With optB86b-vdW, we obtain for ZrVC2 (R-3m, #166) a unit cell volume (hexagonal axes, 12 atoms) of 130.2 Å³.
With r²SCAN, we obtain for Cd2GeSe4 (Aem2, #39) a unit cell volume of 764.5 Å³ and a number of atoms in the cell of 28.
Calculations on MgZn7Se8 (F-43m, #216) with HSE06 yield a unit cell volume of 1508 Å³ and a number of formula units Z of 4.
Calculations on Sc8In2Ga (Immm, #71) with r²SCAN yield a unit cell volume (22 atoms) of 507.5 Å³.
With PBE, we obtain for tetragonal zirconium(II) hydride a unit cell volume of 55.14 Å³ and a number of atoms in the cell of 6.
With MACE-MPA-0 (machine-learned potential), we obtain for SrAl2SnO6 (P4/mmm, #123) a unit cell volume (10 atoms) of 108.6 Å³.
Calculations on BaTh(PO4)2 (C2/c, #15) with r²SCAN0 yield a unit cell volume (48 atoms) of 642.7 Å³ and a volume per atom of 13.39 Å³.
Calculations on Heusler MnFe2Si with PET-OMat-S (machine-learned potential) yield a unit cell volume of 173.7 Å³, a number of atoms in the cell of 16 and a volume per atom of 10.86 Å³.
Calculations on PbHfO3 (R-3) with PBEsol yield a unit cell volume (hexagonal axes) of 494.1 Å³, a number of atoms in the cell of 30 and a volume per atom of 16.47 Å³.
Calculations on HfLi3CuZn (R3m, #160) with PET-OMat-S (machine-learned potential) yield a unit cell volume (hexagonal axes, Z = 3) of 264.4 Å³.
With r²SCAN+D4, we obtain for LuAgTeSe (P212121, #19) a unit cell volume (16 atoms) of 416.2 Å³.
Calculations on AlS (aluminium monosulfide) (R-3m, #166) with rev-vdW-DF2 yield a unit cell volume (hexagonal axes) of 263.5 Å³ and a number of atoms in the cell of 12.
Calculations on ZnO (zinc monoxide) (P42/mmc, #131) with HSE06 yield a unit cell volume of 47.94 Å³, a number of formula units Z of 2 and a volume per atom of 11.99 Å³.
Calculations on monoclinic indium(II) selenide with r²SCAN+D3(BJ) yield a unit cell volume of 214.8 Å³ and a number of atoms in the cell of 8.
With r²SCAN+rVV10, we obtain for Sc2OCl (P-3m1, #164) a unit cell volume of 131.4 Å³, a number of atoms in the cell of 8 and a volume per atom of 16.42 Å³.
Calculations on LiInO2 (lithium indate) (R-3m, #166) with r²SCAN+rVV10 yield a unit cell volume (hexagonal axes) of 129.1 Å³ and a number of formula units Z of 3.